Calculations on BaYAuSeS₂ [Cmcm] with r2SCAN+rVV10 shifted to the HSE06 gap yield a refractive index at 589 nm for light polarized along a of 2.81, a n (E ∥ b, λ = 589 nm) of 2.73 and a RI at 589 nm (along c) of 2.83.
With r2SCAN+rVV10 shifted to the HSE06 gap, we obtain for C₁₁H₈Cl₂CuN₂O [P1̄] a principal refractive index at 589 nm (40° from a) of 1.70, a refractive index n at 31° from [010] (λ = 589 nm) of 1.99 and a refractive index (589 nm, 21° from c) of 2.02.
Calculations on the cesium indium sulfide Cs₄In₂S₅ [P1̄] with r2SCAN+rVV10 shifted to the HSE06 gap yield a principal refractive index at 589 nm (11° from a) of 2.04, a RI (λ = 589 nm, close to the ac-plane normal) of 2.07 and a refractive index (589 nm, 32° from c) of 2.13.
With r2SCAN shifted to the HSE06 gap, we obtain for the niobium oxide Nb₂O₅ [P1̄] a refractive index at 589 nm for light polarized along a of 2.26, a refractive index n at 26° from [010] (λ = 589 nm) of 2.26 and a refractive index (589 nm, 27° from c) of 2.32. In the lab, Nb2O5 (B, C2/c) shows a refractive index of 2.64 (at 632.8 nm).
With r2SCAN+rVV10 shifted to the HSE06 gap, we obtain for the hafnium titanium sulfide HfTiS₄ [C2/m] a refractive index at 589 nm normal to the bc plane of 3.41, a n (E ∥ b, λ = 589 nm) of 4.09 and a RI at 589 nm (along c) of 4.40.
With r2SCAN shifted to the HSE06 gap, we obtain for CeP5 [P21/m] a refractive index n at 18° from [010] (λ = 589 nm) of 3.86, a refractive index (589 nm, 20° from c) of 3.91 and a refractive index (589 nm, nearly ⊥ bc plane) of 3.97.
With r2SCAN+rVV10 shifted to the HSE06 gap, we obtain for Cd(OH)Br [P6₃mc] a n(E ⊥ c) at 589 nm of 2.00 and a RI at 589 nm (along c) of 1.99.
With r2SCAN shifted to the HSE06 gap, we obtain for pseudo-hollandite TlCr₅Se₈ a refractive index (589 nm, 16° from c) of 3.03, a n (E ∥ b, λ = 589 nm) of 3.54 and a principal refractive index at 589 nm (31° from a) of 3.96.
With r2SCAN+rVV10 shifted to the HSE06 gap, we obtain for CsKPo [P4/nmm] a n(E ⊥ c) at 589 nm of 2.27 and a RI at 589 nm (along c) of 2.32.
Calculations on TbGaTeO₆ [P312] with r2SCAN shifted to the HSE06 gap yield a n(E ⊥ c) at 589 nm of 1.90 and a RI at 589 nm (along c) of 1.87.
Calculations on Zn₃TeO₆ [C2/c] with r2SCAN shifted to the HSE06 gap yield a principal refractive index at 589 nm (16° from a) of 1.96, a refractive index (589 nm, 13° from c) of 1.96 and a n (E ∥ b, λ = 589 nm) of 1.98.
With r2SCAN+rVV10 shifted to the HSE06 gap, we obtain for Tl3BrF2 [P21/m] a n (E ∥ b, λ = 589 nm) of 2.24, a principal refractive index at 589 nm (38° from a) of 2.27 and a refractive index (589 nm, 50° from c) of 2.31.
Calculations on the barium bismuth oxide Ba₈Bi₄O₁₇ [Cm] with r2SCAN shifted to the HSE06 gap yield a n (E ∥ b, λ = 589 nm) of 2.34, a refractive index (589 nm, 15° from c) of 2.56 and a principal refractive index at 589 nm (32° from a) of 2.55.
Calculations on ErCo(CN)₆ [P6₃/mmc] with r2SCAN shifted to the HSE06 gap yield a n(E ⊥ c) at 589 nm of 1.58 and a RI at 589 nm (along c) of 1.60.
Calculations on Sr₂Ti₂As₂OF₂ [I4/mmm] with r2SCAN shifted to the HSE06 gap yield a n(E ⊥ c) at 589 nm of 2.76 and a RI at 589 nm (along c) of 2.85.
Calculations on the cesium thallium plutonium chloride CsTlPu₂Cl₈ [P2/m] with r2SCAN+rVV10 shifted to the HSE06 gap yield a principal refractive index at 589 nm (28° from a) of 1.66, a n (E ∥ b, λ = 589 nm) of 1.73 and a refractive index (589 nm, 26° from c) of 1.76.